compound; symmetry; functional; remark; result
In2GaAlP4; P3m1; HSE06; -; "unit cell volume 184.1 Å³; number of formula units Z 1"
trigonal NaNiIO₆; P312; r²SCAN+U; -; "unit cell volume 109.4 Å³; number of atoms in the cell 9; volume per atom 12.16 Å³"
NiIr3O6; P2/m; r2SCAN; -; unit cell volume (10 atoms) 109.7 Å³
BiCdO2Br; I4mm; r²SCAN+rVV10; -; "unit cell volume 187.4 Å³; number of formula units Z 2"
AgBC4P4; P-43m; LDA; -; "unit cell volume 268.3 Å³; number of formula units Z 1"
rhombohedral NiFeAl₂S₅; R3m; r²SCAN+rVV10; -; unit cell volume (hexagonal axes, Z = 3) 497.3 Å³
trigonal SrZn₂As₂; P3̄m1; r2SCAN; -; "unit cell volume 111.9 Å³; number of formula units Z 1"
tetragonal TiSiC₂; P4̄m2; PBEsol; -; "unit cell volume 46.47 Å³; number of atoms in the cell 4"
cubic In₄Co₄BiSb₃; P4̄3m; r2SCAN; -; "unit cell volume (Z = 1) 237.4 Å³; volume per atom 19.78 Å³"
rhombohedral NaAs₂O₃Cl; R3m; r²SCAN+rVV10; -; unit cell volume (hexagonal axes, 21 atoms) 358.9 Å³
NaB15; Imma; vdW-DF2; -; "unit cell volume (Z = 4) 516.5 Å³; volume per atom 8.070 Å³"
trigonal Ag₇Ga₂; P3̄m1; PBEsol; -; unit cell volume (Z = 1) 148.7 Å³
triclinic Ca₆La₅AuGa₁₈O₆S₃₆; P1; HSE06; -; "unit cell volume 1590 Å³; number of formula units Z 1"
rhombohedral La₃Mg₂Sb₃O₁₄; R3̄m; r2SCAN; -; "unit cell volume (hexagonal axes) 863.9 Å³; number of formula units Z 3; volume per atom 13.09 Å³"
tetragonal Cs₂SI₄; I4/mmm; r2SCAN; -; "unit cell volume 729.9 Å³; number of atoms in the cell 14"
monoclinic Co₂Ag₃Cu; P2/m; EAM (force field); -; "unit cell volume (6 atoms) 86.87 Å³; volume per atom 14.48 Å³"
trigonal SnSi₃; P3m1; LDA; -; "unit cell volume 90.24 Å³; number of formula units Z 1"
La2CdSi; Pmmm; PBEsol; -; unit cell volume (4 atoms) 104.5 Å³
orthorhombic CdHg₂Te₃; Cmc2₁; Stillinger-Weber (force field); -; "unit cell volume 810.9 Å³; number of formula units Z 4"
orthorhombic ScBiO₂Se; Cmcm; rev-vdW-DF2; -; "unit cell volume 340.3 Å³; number of atoms in the cell 20; volume per atom 17.02 Å³"
monoclinic InAl₅P₅Sb; Cm; GFN1-xTB (tight binding); -; "unit cell volume 541.9 Å³; number of formula units Z 2; volume per atom 22.58 Å³"
hexagonal CrH; -; r²SCANh; -; "unit cell volume 34.16 Å³; number of formula units Z 2; volume per atom 8.540 Å³"
spinel CoFe2O4; Fd-3m; PBEsol; doubtful: the run may have ended in a false, metastable or unconverged electronic or spin state; unit cell volume (Z = 8) 513.3 Å³
tetragonal FeCo₂; I4/mmm; r2SCAN; -; unit cell volume (Z = 2) 67.50 Å³